{"formula": "Ti3Mo", "sg": "Immm, no. 71", "xc": "HSE", "remark": "doubtful: it includes the strain energy of another functional's geometry", "formation enthalpy [eV/atom]": 0.0}
{"formula": "V2GaC", "sg": "R-3m", "xc": "PET-OMat-S (machine-learned potential)", "lowest q = 0 optical phonon frequency ν_opt (minus sign if imaginary) [cm^-1]": 128.9}
{"formula": "Ti3O3N2", "sg": "Cmcm", "case": "O vacancy, site 8f at 0 0.04 0.12", "xc": "HSE", "remark": "further charges may be stable", "(+2/+1) double donor level above the valence band [eV]": 2.69, "(+2/+1) double donor level below the conduction band [eV]": 0.04, "(+1/0) donor level above the valence band [eV]": 2.72, "(+1/0) donor level below the conduction band [eV]": 0.01}
{"formula": "Li3Rh3GeO8", "sg": "R-3m, no. 166", "xc": "r²SCAN", "hole eff. mass (ab plane) [mₑ]": 3.1, "hole mass parallel to the c-axis [mₑ]": 4.8}